Task: estimate the hybrid DFT (HSE06) result for a Si_{i} center in B-Ta2O5.
Answer: zero phonon line (hole capture at charge +3) 3.92 eV, relaxation energy (hole capture at charge +3) 1.00 eV, mean phonon energy (hole capture at charge +3) 81 meV, lower bound on the Huang Rhys factor (hole capture at charge +3) 12.3, classical barrier to nonradiative capture (hole capture at charge +3) 2.12 eV and emission peak if radiative (hole capture at charge +3) 2.92 eV